Computed values

## Mo2Se3Te (P-1)
rVV10 results
conventional cell volume: 277.5 Å³
number of formula units Z: 2
volume per atom: 23.13 Å³

## B-type Y2O3
PET-MAD-S 1.6+D3(BJ) (machine-learned potential) results
conventional cell volume (Z = 6): 409.3 Å³

## Al2Ga2AsSb3 (Pmm2)
optB88-vdW results
conventional cell volume (8 atoms): 226.2 Å³

## NbV5IrAu (Pmm2)
SOGGA results
cell volume V: 112.5 Å³
number of formula units Z: 1

## Fe7Ni5 (P4/mmm)
DFT-r2SCAN results
unit-cell volume (Z = 1): 135.6 Å³
volume per atom: 11.30 Å³

## MnIr2Zn (P4/mmm)
vdW-DF-cx results
remark: not the ground state
volume of the conventional unit cell (4 atoms): 52.43 Å³
volume per atom: 13.11 Å³

## GeS2 (I-42d)
DFT-PBE results
volume of the unit cell: 304.5 Å³
number of formula units Z: 4
volume per atom: 25.37 Å³

## Ba3ZrHf2O9 (Cmmm)
LDA+U results
conventional cell volume: 423.6 Å³
number of formula units Z: 2

## TiMo2ReTe8 (Pmm2)
rev-vdW-DF2 results
cell volume V: 305.2 Å³
number of formula units Z: 1

## BaAu5 (P6/mmm)
DFT-r2SCAN results
unit cell volume (6 atoms): 133.5 Å³

## C18H14N2 (C2/c)
r2SCAN+rVV10 results
cell volume: 1289 Å³
number of formula units Z: 4

## Cd3SSe2 (R3)
DFT-PBEsol results
unit-cell volume (hexagonal axes): 973.9 Å³
number of atoms in the cell: 36